With PBEsol, we obtain for Co3Mn2Ge (space group #164) a magnetic moment of 9.0 μB/formula unit. Calculations on Li2BaSiS4 (space group I-42m) with r²SCAN yield a magnetic moment of 0.00 μB/formula unit. Calculations on Ge2TeI2 (space group #160) with vdW-DF-cx yield a magnetic moment of 0.00 μB/formula unit. Calculations on T′-phase CuNd2O4 with r²SCAN+D3 (remark: in its own antiferromagnetic order; 4f moments left out) yield a magnetic moment of 0.00 μB/formula unit.